First-principles data

r2SCAN predicts that orthorhombic Mn2FePb3 (Cmmm) has a density of states within about 0.4 eV of the Fermi level of 0.538 states/eV per atom, a spin polarisation near the Fermi level of -11.65 % and a largest spin moment on one atom of 3.393 μB.

r2SCAN+rVV10 predicts that monoclinic C14H18Ag2Br4N2 (P21/c) has a volume of 12.1 Å³ per atom.

r2SCAN+rVV10 predicts that monoclinic La4Sb2PTe (P2/m) has a colour CIELAB (L*) of 65, a colour CIELAB (a*) of -2, a colour CIELAB (b*) of -2 and a colour CIELAB (C*) of 3.

r2SCAN+SOC gives Al2Ga2As3Sb (Amm2) a volume of 24.4 Å³ per atom.

r2SCAN predicts that Ti2Ge5C7 (R3m) has a lowest optical phonon at the zone centre (negative if imaginary) of 56.73 cm⁻¹.

r2SCAN gives a (011) slab of orthorhombic Y3Pd3InAl2 (Amm2) (outermost layer In, subsurface Pd) a work function of 4.14 eV.

r2SCAN gives V-phase Ti4Ni4Si7 a nearest neighbours (Ni–Si) of 2.31 Å, a nearest neighbours (Si–Si) of 2.34 Å and a nearest neighbours (Ti–Si) of 2.57 Å.

r2SCAN gives hexagonal La3Mg3Pd2Pt (P-62m) a states at the Fermi level per eV per atom of its element (La 5d) of 1.25, a states at the Fermi level per eV per atom of its element (La 4f) of 0.15, a states at the Fermi level per eV per atom of its element (Pd 4d) of 0.12 and a states at the Fermi level per eV per atom of its element (Pt 5d) of 0.22.

r2SCAN gives rhombohedral Gd2Fe17C3 (R-3m) a magnetisation of 1.17 T and a spin polarisation at Fermi level of 28 %.

r2SCAN gives tetragonal MgNbCo2 (P4/mmm) a field gradient Vzz (Mg) of -0.86 ×10²¹ V/m², a field gradient's asymmetry (Mg) of 0.00, a quadrupole coupling size (Mg) of 4.13 MHz, a highest NQR line (Mg) of 1.24 MHz, a field gradient Vzz (Nb) of 3.86 ×10²¹ V/m² and a field gradient's asymmetry (Nb) of 0.00.

r2SCAN+rVV10 gives monoclinic YAlSe3 (Pm) (at 600 kelvin) a median speed (heat carriers along the worst direction) of 1.1 km/s and a median lifetime (heat carriers along the worst direction) of 8.0 ps.

r2SCAN with spin–orbit coupling gives monoclinic BaAgBiSe3 (P21/m) (remark: The undoped crystal's own electrons and holes change the coefficient by 10 μV/K or more up to 10¹⁸ per cm³ at 600 K and up to 10¹⁹ at 900 K, and the second set's often at heavier doping and lower temperature too. Those values, of which some even have their sign reversed, hang on the gap, and on giving electrons and holes the same relaxation time. r2SCAN usually makes a gap too narrow. HSE06 gives these bands a gap of 1.00 eV) a undoped Seebeck coefficient (best conducting, 600 K) of -288 μV/K, a undoped Seebeck coefficient (best conducting, 900 K) of -209 μV/K, a undoped Seebeck coefficient (second, 600 K) of -551 μV/K, a undoped Seebeck coefficient (second, 900 K) of -387 μV/K, a undoped Seebeck coefficient (third, 600 K) of -317 μV/K and a undoped Seebeck coefficient (third, 900 K) of 16 μV/K.

r2SCAN with spin–orbit coupling predicts that holes in Ag6SiO4(SO4) (I41/amd) (remark: The undoped crystal's own electrons and holes change the coefficient by 10 μV/K or more up to 10¹⁹ per cm³ at 300 K, up to 10²⁰ at 600 K and up to 10²⁰ at 900 K, and the second set's often at heavier doping and lower temperature too. Those values, of which some even have their sign reversed, hang on the gap, and on giving electrons and holes the same relaxation time. r2SCAN usually makes a gap too narrow. HSE06 gives these bands a gap of 0.90 eV) has a Seebeck coefficient at 300 K (doping 1e+18 per cm³) of -50 μV/K, a Seebeck coefficient at 300 K (doping 1e+19 per cm³) of 179 μV/K, a Seebeck coefficient at 300 K (doping 1e+20 per cm³) of 150 μV/K and a Seebeck coefficient at 300 K (doping 1e+21 per cm³) of 28 μV/K.

r2SCAN gives cubic ScPd2Zn (Fm-3m) (remark: metallic, and in good metals electrons carry most of the heat) a bulk over shear modulus of 6.97, a longitudinal sound speed of 4.35 km/s, a transverse sound speed of 1.51 km/s, a mean sound speed of 1.72 km/s, a Debye temperature of 204 K and a minimum lattice thermal conductivity of 0.65 W/(m K).

MACE-MPA-0 (machine-learned potential) gives trigonal Sn4Si3C (P3m1) (+0.75% biaxial strain parallel to (0001)) an energy relative to the unstrained cell of 1.008 meV/atom and a mean in-plane stress, positive in tension of 0.859 GPa.

r2SCAN predicts that triclinic Cu2TaO4 (P-1) has a formation energy of -1.83 eV per atom.

r2SCAN predicts that trigonal Ta3Fe7NiPt (P3m1) has a largest spin moment within a sphere of 2.55 μB.

r2SCAN predicts that vacancy-assisted diffusion of substitutional Ag on Cu sites in fcc Cu (Fm-3m) has a migration barrier (in all three dimensions) of 0.81 eV, a top of the highest hop in which the guest moves of 0.62 eV, an activation energy of diffusion of 1.82 eV, a vacancy formation energy of 1.18 eV and a solute-vacancy binding energy (positive if they attract) of 0.16 eV. In the lab, Cu (Fm-3m) shows an activation energy of diffusion of 46.5 kcal/mol (single crystal, for Ag, radioactive tracer).

r2SCAN gives LaMg12 (I4/mmm) a logarithmic mean energy of the phonons that couple in r2SCAN of 17.1 meV and a product of λ and the phonons' mean square energy of 87 meV².

r2SCAN+D3(BJ) gives a neutral S vacancy (site 1 of 7) in trigonal HfZr3S7Se (P3m1) (relative to the pure elements, supercell of 36 atoms) a formation energy of 3.85 eV.

r2SCAN+rVV10 predicts that orthorhombic Y5Sn2Sb2 (Cmce) has a mean Bader charge (Y) of 1.56 e, a mean Bader charge (Sn) of -1.97 e and a mean Bader charge (Sb) of -1.92 e.

r2SCAN+rVV10 predicts that orthorhombic Cs2PdICl3 (Amm2) has an electron effective mass of 1.10 electron masses.

PBEsol predicts that RbMnS2 (I-4m2) (remark: not the ground state) has a density of 3.618 g/cm³, a mean distance to the nearest neighbour of 2.542 Å, a lattice constant a of 3.737 Å, a lattice constant c of 13.45 Å and a mean distance from the S site to its 2 nearest neighbours of 2.270 Å.

r2SCAN gives the 119Sn Mössbauer spectrum of MgPt2Sn2 (C2/m) an isomer shift against CaSnO3 or SnO2 (Sn) of 1.76 mm/s, a quadrupole splitting (Sn) of -0.87 mm/s, a field gradient Vzz (Sn) of 9.62 ×10²¹ V/m² and a field gradient's asymmetry (Sn) of 0.78.

optB86b-vdW gives layered LiVO2 (R-3m) (remark: in its own antiferromagnetic order) a magnetic moment of 0.00 μB per atom.

PET-OMAD-S (machine-learned potential) gives monoclinic AlBPSb (Pm) ((001)-plane biaxial strain: -3%, cell clamped out of plane) an energy relative to the unstrained cell of 22.41 meV/atom and a mean in-plane stress, positive in tension of -6.672 GPa.

r2SCAN predicts that monoclinic AgBiVO5 (C2/c) has a field gradient Vzz (V) of 0.76 ×10²¹ V/m², a field gradient's asymmetry (V) of 0.33, a quadrupole coupling size (V) of 0.956 MHz and a highest NQR line (V) of 0.203 MHz.

r2SCAN+U+rVV10 predicts that monoclinic CoSnF4 (P21/c) has a density of 5.05 g/cm³ and an energy above competing phases of 7 meV/atom.

r2SCAN gives Y10Ge3Bi3 (P-62m) a quadrupole coupling size (Bi) of 222 MHz and a highest NQR line (Bi) of 36.8 MHz.

HSE06 gives an interstitial H atom in cubic SiAs4Se8 (F-43m) a transition level above valence band (+1/0) of 1.03 eV and a transition level below conduction band (+1/0) of 0.00 eV.

r2SCAN predicts that orthorhombic TiIr (Cmmm) has a formation energy of -0.96 eV per atom.

HSE06 gives orthorhombic Cs2MoS4 (Pnma) a theoretical least direct gap of 2.55 eV.